First-principles data

[r2SCAN] Na2La2TiV3O12 in R32: magnetic moment per formula unit = 3.0 μB
[r2SCAN+D4] SeSi2 in No. 63: total magnetic moment = 0.00 μB/formula unit
[PBE+U] Eu2Ga10Os2Ru in No. 127 (remark: another spin order may be lower): magnetic moment = 14.03 μB per formula unit
[r2SCAN+rVV10] ClGdH in No. 166: total magnetic moment = 0.00 μB/formula unit
[r2SCAN+rVV10] LaYSc2Te6 in P21/c: magnetic moment per formula unit = 0.00 μB
[r2SCANh] AgBSe2 in No. 122: magnetic moment per formula unit = 0.00 μB
[r2SCAN] Zr3Sn in P63/mmc: net magnetic moment = 0.00 μB per formula unit
[r2SCAN+rVV10] Cd3Cs2S4 in No. 62: total magnetic moment per formula unit = 0.00 μB
[PW91] β-Mn2V2O7 in C2/m: net moment per formula unit = 10.00 μB
[r2SCAN] AlCu2Ni12Pt in No. 139 (remark: another spin order may be lower): total spin moment = 6.89 μB/formula unit
[r2SCAN+rVV10] I2Nb40Rb2Sb11Te4 in No. 44: magnetic moment = 0.00 μB/formula unit
[r2SCAN] Al3B8Ga3O24Y2 in No. 1: total spin moment = 0.00 μB per formula unit
[rev-vdW-DF2] BiCd2Cl7 in P21: total magnetization = 0.00 μB per formula unit
[r2SCAN+U] MnO6Pb2Si in No. 15: magnetic moment = 3.0 μB/formula unit
[r2SCAN] BCTh in No. 91: magnetic moment = 0.00 μB/formula unit
[HSE06] La3S4 in I-43d: magnetic moment per formula unit = 0.00 μB
[r2SCAN] L21 AlPd2Sc: net magnetic moment = 0.00 μB/formula unit
[HISS] HoKSe2 in No. 166 (remark: other calculations of this phase find no net moment): magnetic moment per formula unit = 4.0 μB
[r2SCAN] BaGa3La5 in No. 62: magnetic moment per formula unit = 1.95 μB
[r2SCAN] Cl2LiTl in No. 63: total magnetic moment per formula unit = 0.00 μB
[HSE06] CrF6GeIn in No. 143 (remark: another spin order may be lower): magnetic moment = 3.00 μB per formula unit
[r2SCAN+rVV10] KHg2SeBr8 in P-1: net moment per formula unit = 0.00 μB
[r2SCAN] orthorhombic Al2Mo3O12: total spin moment per formula unit = 0.00 μB
[r2SCAN] BiK2Mg2Sb2 in No. 129: magnetic moment = 0.00 μB per formula unit